Calculated properties

orthorhombic Sn2Ca5As6 (Pbam, orthorhombic), start: r²SCAN by G₀W₀@r2SCAN -> smallest direct energy gap from single-shot GW with r²SCAN orbitals and eigenvalues 1.09 eV, r2SCAN-based G0W0 direct–fundamental gap difference 0.08 eV